[PBEsol] hexagonal PdZn₃ in P6̄m2, #187: cell volume (Z = 1) = 56.63 Å³